First-principles data

Within GGA-PBEsol, AgLaTa2O7 in P4/mmm, tetragonal is found to have a unit cell volume of 159.6 Å³ and a number of atoms in the cell of 11. Within SG4, Ir4RhAl5 in P4/m, tetragonal is found to have a cell volume V of 133.0 Å³ and a number of atoms in the cell of 10. Within MACE-MPA-0 (machine-learned potential), Ba2LaAu3O6 in P4/mmm, tetragonal is found to have a unit cell volume (12 atoms) of 218.5 Å³. Within r2SCAN+rVV10, LiCuSe2 in P21/c is found to have a volume of the unit cell (16 atoms) of 329.1 Å³. VW3S7Te in P3m1, trigonal was studied in r2SCAN+D3(BJ), where its unit cell volume equals 223.6 Å³ and its number of atoms in the cell equals 12. Within r²SCAN, RbNaZnSe2 in C2/c is found to have a unit cell volume (Z = 4) of 576.0 Å³. AlN in Fm-3m was studied in r²SCAN, where its volume of the unit cell (Z = 4) equals 65.83 Å³. Within r²SCAN, platinum diselenide in Fd-3m, cubic is found to have a volume of the unit cell (48 atoms) of 1146 Å³ and a volume per atom of 23.88 Å³. Within HSE, Hf4TiW in Amm2, orthorhombic is found to have a cell volume of 247.7 Å³ and a number of formula units Z of 2. L21 GdCu2In was studied in r²SCAN, where its cell volume equals 292.2 Å³ and its number of formula units Z equals 4. Within MACE-MPA-0 (machine-learned potential), Mn2FeGe in F-43m, cubic is found to have a volume of the unit cell (Z = 4) of 189.4 Å³. Within r²SCAN, Al7B18 in P6/mmm, hexagonal is found to have a unit cell volume (Z = 1) of 221.7 Å³. YbScAs2 in R-3m, rhombohedral was studied in r²SCAN, where its cell volume V (hexagonal axes) equals 267.2 Å³ and its number of formula units Z equals 3. Within MACE-MPA-0 (machine-learned potential), Au2Al2SSe3 in C2, monoclinic is found to have a unit-cell volume of 391.5 Å³ and a number of atoms in the cell of 16. Pb5SnSe3Te3 in P3m1, trigonal was studied in GFN1-xTB (tight binding), where its unit cell volume equals 326.9 Å³ and its number of formula units Z equals 1. Within HSE, Mg4CdTe5 in P3m1, trigonal is found to have a unit cell volume of 682.4 Å³ and a number of formula units Z of 2. β-dimolybdenum nitride was studied in GGA-PBE, where its volume of the conventional unit cell (Z = 4) equals 145.3 Å³. Ti2GeSiO8 in I-4, tetragonal was studied in GGA-PBEsol, where its cell volume V (24 atoms) equals 218.5 Å³. Within RPBE, Mn2BiAs in P-6m2, hexagonal is found to have a volume of the conventional unit cell (Z = 1) of 82.76 Å³. GeSi2O6 in C2, monoclinic was studied in r²SCAN, where its unit-cell volume (Z = 2) equals 232.4 Å³. Within MACE-MPA-0+D3(BJ) (machine-learned potential), CaMgP2Te6 in R3, rhombohedral is found to have a volume of the conventional unit cell (hexagonal axes, 30 atoms) of 898.3 Å³ and a volume per atom of 29.94 Å³. VGeSi in I4mm, tetragonal was studied in rev-vdW-DF2, where its conventional cell volume equals 83.84 Å³ and its number of atoms in the cell equals 6. Within r2SCAN+rVV10, SrO4Cl2 in Ccce is found to have a unit-cell volume of 430.8 Å³ and a number of atoms in the cell of 28. Within r2SCAN+rVV10, Hf2ZrN2 in R-3m, rhombohedral is found to have a unit cell volume (hexagonal axes) of 209.6 Å³, a number of formula units Z of 3 and a volume per atom of 13.97 Å³. Within r2SCAN+rVV10, Na3ThBr7 in Cm is found to have a conventional cell volume of 732.6 Å³ and a number of atoms in the cell of 22. BaCuS2 in P4/nmm, tetragonal was studied in r2SCAN+rVV10, where its cell volume equals 178.3 Å³ and its number of formula units Z equals 2. TiMoN2 in P-6m2 was studied in PET-OMat-S (machine-learned potential), where its volume of the conventional unit cell (Z = 1) equals 39.70 Å³. Within GGA-PBE, Mg3ZnS4 in P-43m, cubic is found to have a conventional cell volume (8 atoms) of 178.6 Å³. Fe4Co in Fmmm, orthorhombic was studied in GGA-PBEsol, where its cell volume equals 218.4 Å³ and its number of formula units Z equals 4. Hf5ZrB3N2 in P1, triclinic was studied in PET-OMat-S (machine-learned potential), where its unit-cell volume equals 157.8 Å³ and its number of formula units Z equals 1. Cu2BiSbO4 in P21/m, monoclinic was studied in PBE+D3(BJ), where its conventional cell volume (Z = 2) equals 226.5 Å³. Within r2SCAN+rVV10, ScSbSi2S6 in R3 is found to have a cell volume V (hexagonal axes, 30 atoms) of 668.1 Å³.